First-principles data

* trigonal InAlP2 [P3m1, trigonal]: GW (G0W0@PBE) calculated band gap E_g 2.13 eV [experimental value: Al0.5In0.5P (alloy, F-43m): smallest direct gap = 2.61 eV (film, 6e+17 carriers per cm³, p-type cladding layer in laser structure, photoreflectance)]
* HfSiC2 [R3m], at 6 GPa: PBE a-axis lattice constant 3.276 Å, unit-cell parameter c 16.68 Å, crystallographic density D_x 7.414 g cm⁻³, avg. NN distance r_NN 1.956 Å, shortest Si–X distance (X in the first shell) 1.878 Å, largest Si–ligand distance in the first coordination shell 1.974 Å
* tetragonal LaAcCrS4 [I4mm, tetragonal], double counting: following, kelvin: 600: PBEsol+DMFT at 600 K, paramagnetic DMFT bandgap E_g in the PM phase 0.0 eV, largest screened local moment along one axis from paramagnetic DMFT 3.7 Bohr magnetons, largest instantaneous local magnetic moment along one axis from DMFT 3.85 Bohr magnetons
* hexagonal NaBaYF6 [P-62c, hexagonal]: r2SCAN crystallographic density D_x 4.82 g cm⁻³, energy above the convex hull of competing phases 38 meV atom⁻¹, E_coh per atom 5.43 eV per atom
* Heusler Co2MnSb [Fm-3m]: the calculation of magnetocrystalline anisotropy (cubic symmetry alone, to second order) MCA constant K from self-consistent r2SCAN calculations 0.00 MJ/m³, MCA energy per magnetic atom calculated self-consistently with r²SCAN 0.000 meV, self-consistent r2SCAN anisotropy field 0.0 T, self-consistent r2SCAN energy-product limit 0 kJ/m³, magnetic hardness parameter κ (self-consistent r2SCAN) 0.00
* monoclinic LuScCl3 [C2/m, monoclinic]: HSEsol formation enthalpy -1.98 eV per atom
* tetragonal sodium fluoride [P42/m, tetragonal]: r2SCAN high-frequency dielectric constant 1.72 [experimental value: NaF (Fm-3m): electronic permittivity = 1.7 (table mostly at 300 K)]
* sinoite (disilicon dinitride oxide): PBE0 calculated band gap E_g 7.28 eV
* trigonal In2AlP2As [P3m1, trigonal], under 2 GPa: PBE frequency of the lowest Γ-point optical mode (negative values denote imaginary frequencies) 48.18 cm⁻¹
* NaCl-type strontium telluride: PBEsol (remark: without LO-TO splitting) highest Γ-point phonon frequency 120 cm⁻¹
* trigonal Rb2RuF6 [P-3m1, trigonal]: PBE maximum local moment m_max 1.16 Bohr magnetons, net magnetization 0.15 T, Fermi-level spin polarization magnitude 100 %, energy gain of the FM state over the most stable alternative spin configuration 1 meV per magnetic atom
* sphalerite-type cadmium telluride, ε_[110] = +1.6%, uniaxial: PBEsol Voigt–Reuss–Hill shear modulus 14.10 GPa, Hill Young's modulus E_H 37.90 GPa, elastic strain energy 1.005 meV atom⁻¹, stress along the uniaxial loading direction (positive for tension) 0.622 GPa, Poisson's ratio (Voigt–Reuss–Hill average) 0.344 [experimental value: unstrained CdTe (F-43m): shear modulus = 14.2 GPa, Young's modulus = 37.3 GPa, Poisson's ratio = 0.4]